Computed values

Crystal, Space group, Functional, Result
lacunar spinel GaNb4S8, -, revPBE+D3, unit-cell volume 955.2 Å³; number of atoms in the cell 52; volume per atom 18.37 Å³
Nb16InPbSi6C8, P-6m2, DFT-r2SCAN, unit-cell volume 463.4 Å³; number of formula units Z 1
Ba4Pt, P2/m, GAM, unit-cell volume 283.0 Å³; number of atoms in the cell 5; volume per atom 56.60 Å³
Mo3B4, Immm, DFT-r2SCAN, unit-cell volume 134.4 Å³; number of formula units Z 2
copper(II) sulfide (CuS), P-6m2, DFT-PBEsol, unit-cell volume (6 atoms) 98.04 Å³
Sr2LuNbO6, C2/m, DFT-PBEsol, unit-cell volume 273.1 Å³; number of atoms in the cell 20
ZrPtS3Te, P3m1, vdW-DF2, unit-cell volume 153.0 Å³; number of formula units Z 1
ferroelectric LiNbO3, R3c, MACE-MPA-0 (machine-learned potential), unit-cell volume (hexagonal axes) 335.5 Å³; number of atoms in the cell 30